According to r2SCAN meta-GGA, NiGaSi [F-43m] has a calculated E_g of 0.00 eV.
At the SG4 level, CaCuSbTe3 [P21/m] shows a calculated E_g of 0.58 eV.